DFT results

At the r2SCAN level, Cu2ScTiS4 (P3m1, trigonal) (remark: the magnetic order is undecided) shows a maximum on-site magnetic moment of 0.79 μB, a net magnetization of 0.08 T, a spin polarization ratio at the Fermi energy (absolute value) of 100 % and an energy of the lowest non-ferromagnetic order relative to the ferromagnetic state of 0.4 meV per magnetic atom. At the r2SCAN level, MgHfSi2O7 (Imma, orthorhombic) shows a net magnetic moment μ of 0.0 Bohr magnetons per atom. At the r2SCAN level, MnFe2Ga3 (Cmmm) shows an elastic stiffness constant C44 of 76.1 GPa, an elastic stiffness constant C55 of 78.2 GPa and an elastic stiffness constant C66 of 120 GPa. According to HSE06 with spin–orbit coupling, electron transport in tungsten trioxide (WO3) (Pbcm, orthorhombic) has a Seebeck coefficient α for a doping density of 1e+18/cm³ at 300 K of -511 uV/K, a Seebeck coefficient α for a doping density of 1e+19/cm³ at 300 K of -316 uV/K, a Seebeck coefficient α for a doping density of 1e+20/cm³ at 300 K of -141 uV/K and a Seebeck coefficient α for a doping density of 1e+21/cm³ at 300 K of -21 uV/K. At the PET-OMAD-S (machine-learned potential) level, Sr2IrH5 (I4mm, tetragonal) (+2.4% uniaxial deformation along [001]) shows a lowest zone-centre optic mode frequency (negative when imaginary) of 113.5 cm⁻¹. According to HSE06, Co substituting for Y in yttrium carbonate (Y2(CO3)3) (I2_13, cubic) (remark: further charges may be stable) has a (2+/+) defect level above the top of the valence band of 0.52 eV, a (2+/+) defect level below the bottom of the conduction band of 7.21 eV, a (+/0) defect level above the top of the valence band of 1.32 eV, a donor ionization energy (+/0) of 6.41 eV, an acceptor ionization energy (0/-) of 1.92 eV and a (0/-) defect level below the bottom of the conduction band of 5.81 eV. According to r2SCAN+U+rVV10, Al2TiCl8 (C2/c, monoclinic) has a maximum spin moment within an atomic sphere of 1.58 μB. According to HSE06, Ta migration by the interstitial mechanism in BAs (F-43m) (zinc-blende, charge +1) has an energy barrier for three-dimensional migration of 3.17 eV.